Calculated properties

Formula & Symmetry & Method & Remark & Result \\
\hline
In2AsSb & P-4m2 & r²SCAN & - & unit cell volume 127.2 Å³; number of formula units Z 1; volume per atom 31.79 Å³ \\
AlTeBr3Cl4 & R3m & r²SCAN+D4 & - & unit cell volume (hexagonal axes) 944.7 Å³; number of atoms in the cell 27 \\
VNi2Co2Si3 & Pm & PBE & - & unit cell volume (Z = 1) 93.71 Å³ \\
Au5Ca & P6/mmm & SCAN+rVV10 & - & unit cell volume (6 atoms) 119.3 Å³; volume per atom 19.89 Å³ \\
KCmO2 & R-3m & r²SCAN & - & unit cell volume (hexagonal axes) 207.5 Å³; number of atoms in the cell 12 \\
Co2Pr2Si2Cl & P-4m2 & r²SCAN & - & unit cell volume (7 atoms) 144.8 Å³ \\
Mg2Cu & Fddd & MS2 & - & unit cell volume 848.2 Å³; number of formula units Z 16 \\
In5N2AsSb2 & Cm & PET-MAD-S 1.6 (machine-learned potential) & - & unit cell volume 487.1 Å³; number of formula units Z 2 \\
Cu4LaSr2 & R-3m & r²SCAN & - & unit cell volume (hexagonal axes) 559.4 Å³; number of atoms in the cell 21; volume per atom 26.64 Å³ \\
MnMgSeTe & Pmm2 & r²SCAN & not the ground state & unit cell volume (4 atoms) 116.9 Å³ \\
HgSrBaSb2 & P3m1 & PET-OMAD-S (machine-learned potential) & - & unit cell volume (5 atoms) 171.5 Å³; volume per atom 34.31 Å³ \\
Mo2BC & Cmcm & LAK & - & unit cell volume 168.8 Å³; number of formula units Z 4 \\
Nb2W3 & R-3m & PBEsol & - & unit cell volume (hexagonal axes, 15 atoms) 244.9 Å³; volume per atom 16.33 Å³ \\
Rh8Li3ZnGe4 & I4/mmm & MACE-MPA-0 (machine-learned potential) & - & unit cell volume (Z = 2) 428.0 Å³ \\
Ag4CaP2 & Cmmm & MACE-MPA-0 (machine-learned potential) & - & unit cell volume 262.0 Å³; number of atoms in the cell 14 \\
L10 CuNi & P4/mmm & PBEsol & - & unit cell volume 21.59 Å³; number of formula units Z 1; volume per atom 10.79 Å³ \\
Bi2Ca3O6 & P21/c & r²SCAN & - & unit cell volume 752.4 Å³; number of atoms in the cell 44 \\
Zn16RhLa2 & R3m & r²SCAN & - & unit cell volume (hexagonal axes, 57 atoms) 924.5 Å³ \\
CrCuO2 & C2/m & PBEsol & - & unit cell volume (Z = 2) 83.97 Å³ \\
ZnLi2GeO4 & Pc & r²SCAN & - & unit cell volume (16 atoms) 172.5 Å³; volume per atom 10.78 Å³ \\
Al3NiPtRh & P4mm & PBE & - & unit cell volume 80.85 Å³; number of formula units Z 1; volume per atom 13.48 Å³ \\
CoRu2Mo & Pmm2 & PBEsol & - & unit cell volume (Z = 2) 103.7 Å³ \\
Mo2SrO4 & P21/m & r²SCAN & - & unit cell volume 400.7 Å³; number of formula units Z 4; volume per atom 14.31 Å³ \\
Sn3AgSr3 & C2/m & r²SCAN & - & unit cell volume (Z = 4) 887.0 Å³ \\
Mo3Cu2 & I4/mmm & r²SCAN & - & unit cell volume (10 atoms) 141.4 Å³ \\
PbVO5SeF & Pbca & RPBE & it relaxed far from the starting structure & unit cell volume 1260 Å³; number of atoms in the cell 72 \\
PtAu2Sc3 & P4/mmm & r²SCAN & - & unit cell volume (Z = 1) 112.8 Å³ \\
SmSbO4 & P21/c & r²SCANh & - & unit cell volume 309.1 Å³; number of atoms in the cell 24 \\
Cu2GeTe2S & Imm2 & HSE06 & - & unit cell volume 287.6 Å³; number of atoms in the cell 12 \\
half-Heusler BiPdYb & - & r²SCAN+SOC & - & unit cell volume (Z = 4) 299.8 Å³ \\
HgCdS2 & R3m & PBE & - & unit cell volume (hexagonal axes) 317.3 Å³; number of atoms in the cell 12 \\
orthorhombic BaBr2 & Pnma & PBEsol+D3 & - & unit cell volume (12 atoms) 389.8 Å³; volume per atom 32.48 Å³ \\